* Ag3Au5 (P-1): r2SCAN energy above hull 13 meV/atom, cohesive energy 3.27 eV/atom, states at Fermi level 0.26 per eV per atom, unenhanced Sommerfeld coefficient 4.88 mJ/(mol K²), density 15.55 g/cm³, formation energy with spin-orbit coupling -0.053 eV/atom
* Sr2Au3ZnIn4 (P-4m2): r2SCAN energy above hull 33 meV/atom, cohesive energy 3.05 eV/atom, states at Fermi level 0.44 per eV per atom, unenhanced Sommerfeld coefficient 10.3 mJ/(mol K²), density 8.69 g/cm³, formation energy with spin-orbit coupling -0.572 eV/atom
* Ba5Ti4MoO15 (Cmmm): r2SCAN energy above hull 5 meV/atom, cohesive energy 6.34 eV/atom, states at Fermi level 0.03 per eV per atom, unenhanced Sommerfeld coefficient 2.0 mJ/(mol K²), density 6.27 g/cm³
* Hf4Pt3Au (Pm): r2SCAN energy above hull 26 meV/atom, cohesive energy 6.78 eV/atom, states at Fermi level 0.50 per eV per atom, unenhanced Sommerfeld coefficient 9.44 mJ/(mol K²), density 16.38 g/cm³, formation energy with spin-orbit coupling -1.053 eV/atom
* YZrFe4 (F-43m): r2SCAN energy above hull 34 meV/atom, cohesive energy 4.82 eV/atom, states at Fermi level 0.31 per eV per atom, unenhanced Sommerfeld coefficient 4.44 mJ/(mol K²), density 7.09 g/cm³
* Sc5Ru4Pb (P4/mmm): r2SCAN energy above hull 0.0 meV/atom, cohesive energy 5.40 eV/atom, states at Fermi level 0.41 per eV per atom, unenhanced Sommerfeld coefficient 9.8 mJ/(mol K²), density 7.78 g/cm³, formation energy with spin-orbit coupling -0.582 eV/atom
* Pd2InSi (Pmmn): r2SCAN energy above hull 49 meV/atom, cohesive energy 4.35 eV/atom, states at Fermi level 0.28 per eV per atom, unenhanced Sommerfeld coefficient 2.64 mJ/(mol K²), density 8.46 g/cm³
* Ca2NiPd3As4 (P-4m2): r2SCAN energy above hull 66 meV/atom, cohesive energy 3.99 eV/atom, states at Fermi level 0.45 per eV per atom, unenhanced Sommerfeld coefficient 10.7 mJ/(mol K²), density 6.80 g/cm³